| formula | space group | system | functional | longest Sb–X distance (X = first-shell neighbor) [angstrom] | strain along the (010) plane normal [%] |
|---|---|---|---|---|---|
| In2AlGaP2Sb2 | Cm | -2.4% biaxial strain in the (010) plane | HSE06 | 2.786 | 1.602 |